Computed values

NiCu2Ru intermetallic in P4/mmm | DFT-PBEsol (remark: another spin order may be lower) | M_tot 1.64 μB per formula unit
Ca2La3Sb3 (calcium lanthanum antimonide) in P63/mcm | r2SCAN+rVV10 | M_tot 1.65 μB per formula unit
CLuMo2Si in Cmcm | DFT-r2SCAN | M_tot 0.00 μB per formula unit
MoSi (molybdenum silicide) in P-6m2 | DFT-r2SCAN | M_tot 0.00 μB per formula unit
scheelite-type silver pertechnetate | DFT-HSE06 | M_tot 0.00 μB per formula unit
LaGa2Ge2 (lanthanum gallium germanide) in P63/mmc | DFT-PBE | M_tot 0.00 μB per formula unit
CaCdSi in P-62m | r2SCAN+rVV10 | M_tot 0.00 μB per formula unit
AsBrMg2 in R-3m | DFT-HSE06 | M_tot 0.00 μB per formula unit
B1 yttrium antimonide | DFT-r2SCAN | M_tot 0.00 μB per formula unit
La3MnInS7 (lanthanum manganese indium sulfide) in P63 | DFT-PBEsol (remark: not the ground state) | M_tot 5.00 μB per formula unit
Sr6Ni2O9 (strontium nickel oxide) in I4/m | DFT-r2SCAN | M_tot 0.00 μB per formula unit
PuCu2Si2 (plutonium copper silicide) in I4/mmm | DFT-r2SCAN (remark: not the ground state) | M_tot 5.03 μB per formula unit
Y7FeAl24O48 in C2 | DFT-r2SCAN (remark: the magnetic order is undecided) | M_tot 5.00 μB per formula unit
lead(II) iodide (PbI2) in I41/amd | DFT-PBE | M_tot 0.00 μB per formula unit
Mn3MoCo4 in I4/mmm | DFT-PBEsol (remark: doubtful; another spin order may be lower) | M_tot 1.36 μB per formula unit
Pd3Te (palladium telluride) in I-4 | DFT-r2SCAN | M_tot 0.00 μB per formula unit
AcRu2C2 (actinium ruthenium carbide) in Fddd | DFT-r2SCAN | M_tot 0.00 μB per formula unit
NbMoGa6 in P4/mmm | DFT-r2SCAN | M_tot 0.84 μB per formula unit
PbSnS2 (lead tin sulfide) in R-3m | r2SCAN+rVV10 | M_tot 0.00 μB per formula unit
Fe7Ga in P4/mmm | r2SCAN+rVV10 | M_tot 17.81 μB per formula unit
CaFe2HfO6 in R3 | PBEsol+SOC (remark: not the ground state) | M_tot 9.14 μB per formula unit
alpha-osmium tetraphosphide | DFT-r2SCAN | M_tot 0.00 μB per formula unit
Sc2Os2O7 (scandium osmium oxide) in Fd-3m | DFT-r2SCAN (remark: another spin order may be lower) | M_tot 4.00 μB per formula unit
Ca3Al2As4 (calcium aluminum arsenide) in C2/c | DFT-r2SCAN | M_tot 0.00 μB per formula unit